formula  space group  method  unit cell volume [Å³]  number of formula units Z
YLuSb2O8  C2  r²SCAN  292.4  2